Simulation summary

Within r²SCAN+U, manganese aluminum niobium oxide (MnAlNbO₅) [P1̄] is found to have a volume of the unit cell (16 atoms) of 201.1 Å³ and a volume per atom of 12.57 Å³. Within r²SCAN, FeRh6Pt [P-6m2] is found to have a volume of the conventional unit cell (Z = 1) of 110.8 Å³ and a volume per atom of 13.85 Å³. rubidium gold oxide (RbAuO) [I4/mmm] was studied in r²SCAN+rVV10, where its unit-cell volume (Z = 8) equals 560.2 Å³. CsCl-type RhGa was studied in r²SCAN, where its volume of the unit cell equals 27.13 Å³, its number of formula units Z equals 1 and its volume per atom equals 13.57 Å³. Within MACE-MPA-0 (machine-learned potential), TaPt2 [I4/mmm] is found to have a cell volume V (6 atoms) of 98.91 Å³. Within PET-OMat-S (machine-learned potential), MoRuSi [I4mm] is found to have a conventional cell volume (Z = 2) of 82.23 Å³. Within r²SCAN+rVV10, tantalum antimonide (Ta₅Sb₄) [I4/m] is found to have a unit cell volume of 374.2 Å³ and a number of atoms in the cell of 18. the Ni-Pt-Pd compound Ni₆PtPd [Cm] was studied in GGA-PBEsol, where its unit cell volume (Z = 6) equals 557.0 Å³ and its volume per atom equals 11.60 Å³. the Fe-Ni compound Fe₃Ni₂ [C2/m] was studied in EAM (force field), where its conventional cell volume (Z = 2) equals 111.1 Å³. strontium iridium oxide (SrIr₂O₆) [P3̄1m] was studied in r²SCAN (remark: doubtful), where its unit cell volume (9 atoms) equals 125.5 Å³ and its volume per atom equals 13.94 Å³. Within r²SCAN, scandium gallium oxide (Sc₅Ga₂O₂) [Imma] is found to have a unit cell volume (Z = 4) of 636.1 Å³. sodium aluminum selenide (NaAlSe₂) [I4/mcm] was studied in SevenNet-l3i5 (machine-learned potential), where its unit cell volume (Z = 4) equals 376.1 Å³ and its volume per atom equals 23.51 Å³. calcium molybdenum oxide (Ca₃Mo₂O₇) [Cc] was studied in r²SCAN+U, where its volume of the conventional unit cell (48 atoms) equals 610.1 Å³. Within GGA-PBEsol, lithium indium fluoride (LiInF₃) [P1̄] is found to have a unit-cell volume of 157.1 Å³ and a number of formula units Z of 2. Within rev-vdW-DF2, rock-salt SnTe [Fm-3m] is found to have a unit cell volume (8 atoms) of 259.9 Å³. Within r²SCAN, Zr3TiN4 [Pm-3m] is found to have a unit cell volume (8 atoms) of 92.20 Å³ and a volume per atom of 11.52 Å³.